Computed values

1. α-HgI2 (space group P42/nmc): HSE06+D3 total magnetic moment per formula unit 0.00 μB
2. BaRhCl6 (space group R-3m, #166): PBEsol (remark: another spin order may be lower) total magnetic moment per formula unit 0.72 μB